Computed values

- Pt2Cu3 in R-3m: r2SCAN meta-GGA min. optical phonon freq. at Γ (imag. as negative) 45.98 cm⁻¹
- TiVCo2 in P4/mmm: r2SCAN meta-GGA Re ε_r at 633 nm wavelength 19, imaginary dielectric function ε_2(633 nm) 21
- β-Si₃N₄ in P6₃/m, No. 176, Mg in an interstitial position (Mgᵢ), in the growth limit that most favours this defect: r2SCAN with HSE06 band edges (remark: further charges may be stable) defect formation enthalpy with the Fermi energy at midgap 3.12 eV
- KIn4 in I4/mmm: r2SCAN+rVV10 spin polarization of the current (negative for minority spin) 0.00 %, rms Fermi velocity 10.04 10⁵ m/s, lowest plasma frequency ω_p along any direction 2.69 eV, ρλ 24.1 10⁻¹⁶ Ω m², (ρλ)_min (best transport axis) 18.4 10⁻¹⁶ Ω m², resistivity–mean free path product along the least favorable axis 65.2 10⁻¹⁶ Ω m²